DFT results

LaSc5 (Cm) / r2SCAN / crystal density 3.74 g/cm3
glassy CoCrB (atomic ratio Co:Cr:B = 52:20:28) / r2SCAN (remark: a learned potential made the glass) / mass per unit volume 7.566 g/cm3 / average CN 11.867 / average distance between bonded atoms 2.392 Å / ΔE_f 0.046 eV per atom